Simulation summary

- Ga1 In2 P3 Y6 (space group No. 12): N12 cell volume V (Z = 2) 582.4 Å³
- Al3 H6 K1 O14 S2 (space group No. 166): DFT (PBEsol) unit cell volume (hexagonal axes) 726.2 Å³, number of formula units Z 3